DFT results

At the r²SCAN+rVV10 level, S4 Ta1 W1 (space group Amm2) shows a convex hull distance ΔE_hull of 16 meV per atom, a cohesive energy of 5.89 eV atom⁻¹, a Fermi-level density of states of 0.33 per eV per atom, a bare Sommerfeld coefficient of 4.74 mJ/(mol K²), a ρ_calc of 7.21 g/cm3 and a ΔE_f with SOC of -1.036 eV atom⁻¹. At the PBEsol level, rock-salt YAs shows an isotropically averaged linear thermal expansion coefficient (TEC) at room temperature of 9.829 ppm/K, a Grüneisen γ(300 K) of 1.476, a heat capacity at constant pressure (300 K) of 48.04 J/(mol K) and an entropy at 298.15 K of 66.96 J/(mol K). According to r²SCAN, Bi2 Nb2 O9 Pb1 (space group Cmc2₁) has a constant-volume heat capacity at 50 K of 70 J/(mol K), a constant-volume heat capacity at 100 K of 144 J/(mol K), a constant-volume heat capacity at 200 K of 238 J/(mol K), a constant-volume heat capacity at 298 K of 283 J/(mol K), a constant-volume heat capacity at 600 K of 329 J/(mol K) and a constant-volume heat capacity at 1000 K of 342 J/(mol K). According to r²SCAN, Nb6 Sn1 W1 (space group Pm3̄) has a convex hull distance ΔE_hull of 10 meV per atom, a cohesive energy of 6.36 eV atom⁻¹, a Fermi-level density of states of 0.59 per eV per atom, a bare Sommerfeld coefficient of 11.20 mJ/(mol K²), a ρ_calc of 9.84 g/cm3 and a ΔE_f with SOC of -0.127 eV atom⁻¹. At the r²SCAN level, Be1 Mg3 Se4 (space group P4̄3m) shows an isotropically averaged linear thermal expansion coefficient (TEC) at room temperature of 6.778 ppm/K, a Grüneisen γ(300 K) of 0.736, a heat capacity at constant pressure (300 K) of 179.68 J/(mol K) and an entropy at 298.15 K of 236.00 J/(mol K). According to PBEsol+DMFT, MoInOF2 (space group P4/mmm) has an electronic heat capacity coefficient of 29.310 mJ/(mol K²). At the r²SCAN level, Cl1 Hg2 P3 (space group C2/c) shows a constant-volume heat capacity at 50 K of 55.8 J/(mol K), a constant-volume heat capacity at 100 K of 87.6 J/(mol K), a constant-volume heat capacity at 200 K of 121.2 J/(mol K), a constant-volume heat capacity at 298 K of 134.4 J/(mol K), a constant-volume heat capacity at 600 K of 145.2 J/(mol K) and a constant-volume heat capacity at 1000 K of 148.2 J/(mol K). At the r²SCAN level, Sc6Ni5Al (space group Cmmm) shows a convex hull distance ΔE_hull of 39 meV per atom, a cohesive energy of 4.70 eV atom⁻¹, a Fermi-level density of states of 0.70 per eV per atom, a bare Sommerfeld coefficient of 19.7 mJ/(mol K²) and a ρ_calc of 5.03 g/cm3. At the r²SCAN level, Ag3 Ga1 Zn2 (space group Cmcm) shows a convex hull distance ΔE_hull of 94 meV per atom, a cohesive energy of 2.34 eV atom⁻¹, a Fermi-level density of states of 0.25 per eV per atom, a bare Sommerfeld coefficient of 3.54 mJ/(mol K²) and a ρ_calc of 8.83 g/cm3. At the PET-OMAD-S (machine-learned potential) level, rock-salt RbH (space group Fm-3m) (remark: doubtful) shows an isotropically averaged linear thermal expansion coefficient (TEC) at room temperature of 31.78 ppm/K, a Grüneisen γ(300 K) of 1.069, a heat capacity at constant pressure (300 K) of 39.90 J/(mol K) and an entropy at 298.15 K of 64.90 J/(mol K). At the r²SCAN+rVV10 level, Ba2 Bi2 Sc1 (space group Ibam) shows a convex hull distance ΔE_hull of 38 meV per atom, a cohesive energy of 3.76 eV atom⁻¹, a Fermi-level density of states of 0.26 per eV per atom, a bare Sommerfeld coefficient of 3.00 mJ/(mol K²), a ρ_calc of 6.14 g/cm3 and a ΔE_f with SOC of -0.989 eV atom⁻¹. According to r²SCAN, Au5 Pt3 (space group P2/m) has a convex hull distance ΔE_hull of 38 meV per atom, a cohesive energy of 4.23 eV atom⁻¹, a Fermi-level density of states of 0.39 per eV per atom, a bare Sommerfeld coefficient of 7.36 mJ/(mol K²), a ρ_calc of 19.43 g/cm3 and a ΔE_f with SOC of 0.036 eV atom⁻¹. According to PBEsol+DMFT, Cd1 S6 V2 (space group C2/m) (in the unit cell of MnV₂S₆) has an electronic heat capacity coefficient of 11.601 mJ/(mol K²). At the r²SCAN level, Ba2Ag4InGa3 (space group P-4m2) shows a convex hull distance ΔE_hull of 56 meV per atom, a cohesive energy of 2.96 eV atom⁻¹, a Fermi-level density of states of 0.61 per eV per atom, a bare Sommerfeld coefficient of 14.4 mJ/(mol K²) and a ρ_calc of 7.04 g/cm3. At the r²SCAN level, Co2ZrAl (space group Fm-3m) shows a convex hull distance ΔE_hull of 0.0 meV per atom, a cohesive energy of 5.20 eV atom⁻¹, a Fermi-level density of states of 0.24 per eV per atom, a bare Sommerfeld coefficient of 2.28 mJ/(mol K²) and a ρ_calc of 6.98 g/cm3. At the r²SCAN+rVV10 level, Cd1 Hg3 Se4 (space group Pmn2₁) shows a lattice vibrational entropy at 50 K of 110.4 J/(mol K), a lattice vibrational entropy at 100 K of 201.6 J/(mol K), a lattice vibrational entropy at 200 K of 323.2 J/(mol K), a lattice vibrational entropy at 298 K of 399.2 J/(mol K), a lattice vibrational entropy at 600 K of 536.8 J/(mol K) and a lattice vibrational entropy at 1000 K of 637.6 J/(mol K). At the r²SCAN level, Cu1 Si2 Y3 (space group Pnma) shows a convex hull distance ΔE_hull of 0.0 meV per atom, a cohesive energy of 5.00 eV atom⁻¹, a Fermi-level density of states of 0.59 per eV per atom, a bare Sommerfeld coefficient of 8.34 mJ/(mol K²) and a ρ_calc of 4.79 g/cm3. At the r²SCAN level, Al1 In1 Sc1 Zr1 (space group P4mm) shows a convex hull distance ΔE_hull of 67 meV per atom, a cohesive energy of 4.41 eV atom⁻¹, a Fermi-level density of states of 0.70 per eV per atom, a bare Sommerfeld coefficient of 6.56 mJ/(mol K²) and a ρ_calc of 5.59 g/cm3. At the r²SCAN level, Pd3 Sc1 Sn4 Sr2 (space group P4̄m2) shows a convex hull distance ΔE_hull of 92 meV per atom, a cohesive energy of 4.00 eV atom⁻¹, a Fermi-level density of states of 0.58 per eV per atom, a bare Sommerfeld coefficient of 13.8 mJ/(mol K²), a ρ_calc of 6.92 g/cm3 and a ΔE_f with SOC of -0.707 eV atom⁻¹. At the r²SCAN level, Ta2 V1 (space group Cmcm) shows a convex hull distance ΔE_hull of 55 meV per atom, a cohesive energy of 6.88 eV atom⁻¹, a Fermi-level density of states of 0.52 per eV per atom, a bare Sommerfeld coefficient of 3.63 mJ/(mol K²), a ρ_calc of 13.67 g/cm3 and a ΔE_f with SOC of -0.026 eV atom⁻¹. At the r²SCAN level, IrPd2Sn4 (space group R-3m) shows a convex hull distance ΔE_hull of 70 meV per atom, a cohesive energy of 4.40 eV atom⁻¹, a Fermi-level density of states of 0.33 per eV per atom, a bare Sommerfeld coefficient of 5.46 mJ/(mol K²), a ρ_calc of 9.95 g/cm3 and a ΔE_f with SOC of -0.334 eV atom⁻¹. According to PBEsol+DMFT, Ba1 Fe1 Si3(100) (space group I4mm) (slab thickness = 8.5 Å) has an electronic heat capacity coefficient of 28.060 mJ/(mol K²). According to r²SCAN, Mg4 Sc1 Zr1 (space group Pmmm) has a convex hull distance ΔE_hull of 80 meV per atom, a cohesive energy of 2.72 eV atom⁻¹, a Fermi-level density of states of 0.87 per eV per atom, a bare Sommerfeld coefficient of 12.36 mJ/(mol K²) and a ρ_calc of 2.84 g/cm3. According to PBEsol+DMFT, NbWSe2Te2 (space group P3m1) has an electronic heat capacity coefficient of 10.932 mJ/(mol K²). According to r²SCAN, semi-Heusler MnCuSb has a lattice vibrational entropy at 50 K of 12.6 J/(mol K), a lattice vibrational entropy at 100 K of 41.1 J/(mol K), a lattice vibrational entropy at 200 K of 84.0 J/(mol K), a lattice vibrational entropy at 298 K of 112.2 J/(mol K), a lattice vibrational entropy at 600 K of 163.5 J/(mol K) and a lattice vibrational entropy at 1000 K of 201.3 J/(mol K). At the r²SCAN+rVV10 level, La2 N1 (space group P3̄m1) shows a convex hull distance ΔE_hull of 45 meV per atom, a cohesive energy of 5.45 eV atom⁻¹, a Fermi-level density of states of 0.80 per eV per atom, a bare Sommerfeld coefficient of 5.64 mJ/(mol K²) and a ρ_calc of 6.23 g/cm3. According to r²SCAN, Co2Rh4Pt3 (space group C2/m) has a convex hull distance ΔE_hull of 37 meV per atom, a cohesive energy of 5.41 eV atom⁻¹, a Fermi-level density of states of 1.02 per eV per atom, a bare Sommerfeld coefficient of 21.69 mJ/(mol K²), a ρ_calc of 14.89 g/cm3 and a ΔE_f with SOC of -0.044 eV atom⁻¹. According to PBEsol+DMFT, Ca2 Fe2 Ge2 N1 (space group C2/m) has an electronic heat capacity coefficient of 9.961 mJ/(mol K²). According to r²SCAN, sillimanite-type LiZn(SO₄)F has a lattice vibrational entropy at 50 K of 11.2 J/(mol K), a lattice vibrational entropy at 100 K of 40.0 J/(mol K), a lattice vibrational entropy at 200 K of 100.8 J/(mol K), a lattice vibrational entropy at 298 K of 151.2 J/(mol K), a lattice vibrational entropy at 600 K of 262.4 J/(mol K) and a lattice vibrational entropy at 1000 K of 356.0 J/(mol K). According to r²SCAN, Ir1 Ti1 Y1 (space group P4/nmm) has a convex hull distance ΔE_hull of 34 meV per atom, a cohesive energy of 6.09 eV atom⁻¹, a Fermi-level density of states of 1.31 per eV per atom, a bare Sommerfeld coefficient of 9.27 mJ/(mol K²), a ρ_calc of 8.70 g/cm3 and a ΔE_f with SOC of -0.787 eV atom⁻¹. According to r²SCAN, N1 Ni2 Y6 (space group P2₁/c) has a convex hull distance ΔE_hull of 28 meV per atom, a cohesive energy of 4.90 eV atom⁻¹, a Fermi-level density of states of 0.98 per eV per atom, a bare Sommerfeld coefficient of 20.88 mJ/(mol K²) and a ρ_calc of 5.31 g/cm3. At the r²SCAN level, Nb2WMo (space group F-43m) shows a lowest Γ-point phonon frequency excluding acoustic modes (imaginary reported as negative) of 178.8 cm^-1, an isotropically averaged linear thermal expansion coefficient (TEC) at room temperature of 5.642 ppm/K, a Grüneisen γ(300 K) of 1.689, a heat capacity at constant pressure (300 K) of 95.92 J/(mol K) and an entropy at 298.15 K of 122.60 J/(mol K).